At the r2SCAN level, SnZnAg<sub>6</sub> (space group Amm2, orthorhombic) shows a colour CIELAB (L*) of 91, a colour CIELAB (a*) of 0.00, a colour CIELAB (b*) of 3 and a colour CIELAB (C*) of 3.
At the r2SCAN level, B2 CoZr shows a largest atomic moment of 1.50 μB, a magnetisation of 0.35 T, a size of the spin polarisation at Fermi level of 56 % and a lead of parallel spins over the best other order of 17 meV per magnetic atom.
According to r2SCAN, IrMg<sub>3</sub>La<sub>3</sub> (space group Fd-3m, cubic) has a mean Bader charge (La) of 1.15 e, a mean Bader charge (Mg) of -0.44 e and a mean Bader charge (Ir) of -2.13 e.
At the PBEsol level, Ti6ZnSn (space group P4/mmm) (2 + 2 superlattice) shows a density of states within about 0.4 eV of the Fermi level of 1.286 states/eV per atom.